NaPbAlF6 (P-31c)
functional: r2SCAN
formation energy: -3.25 eV per atom

strontium calcium aluminum arsenide (SrCa₂Al₂As₄) (C2/m)
functional: PET-OMat-S (machine-learned potential)
formation energy: -0.89 eV per atom

Ir₂NbTiSiGe (P6̄m2), 2 + 2 superlattice
functional: HSE06
remark: doubtful: it includes the strain energy of another functional's geometry
formation energy: -0.86 eV per atom

VₓTi₁₋ₓO₂ (x = 0.375) (Pmma), random mixed crystal
functional: r2SCAN+U
remark: The cell didn't keep the structure that is given, since the atoms of one kind of site moved 0.10 Å together, so its values are those of a distorted form
formation energy: -2.97 eV per atom

La-Al-Sn compound La₅Al₅Sn (P6̄m2)
functional: r2SCAN
formation energy: -0.58 eV per atom

Hf2TaNi (P4/mmm)
functional: r2SCAN
formation energy: -0.16 eV per atom

La₈P₃S₅ (R3̄m)
functional: r2SCAN+rVV10
formation energy: -2.27 eV per atom

cadmium beryllium selenide (Cd₂Be₃Se₅) (I4̄m2)
functional: MACE-MPA-0 (machine-learned potential)
formation energy: -0.66 eV per atom